DFT results

r2SCAN+rVV10 predicts that monoclinic PbTiO3 (C2/m) has a Vzz at the Pb nucleus of 15.7 ×10²¹ V/m², a ηQ(Pb) of 0.31, a Vzz at the Ti nucleus of -3.46 ×10²¹ V/m², a ηQ(Ti) of 0.71, a Ti quadrupolar coupling constant CQ (absolute value) of 20.7 MHz and a position of the highest-frequency peak in the titanium NQR spectrum of 4.20 MHz.

r²SCAN gives V2CoPt9 (P4/mmm) a d ln μ/d ln V of the magnetic moment μ of 0.80 and a B of 252 GPa.

r2SCAN+U shifted to the HSE06 gap gives monoclinic PaMo5O16 (P2) a calculated absorption onset energy minus bandgap of 0.15 eV, a direct absorption onset at α = 10 μm⁻¹ of 2.08 eV and a maximum theoretical PV efficiency for a 0.5-micrometer-thick absorber (direct absorption only) of 23.4 %.

r2SCAN+U gives orthorhombic LaTiO3 (Pnma) an rms displacement of O along the a axis at 298 K of 0.089 Å, a b-axis RMS displacement of O at 298 K of 0.086 Å and a u_rms,∥c(O, 298 K) of 0.082 Å.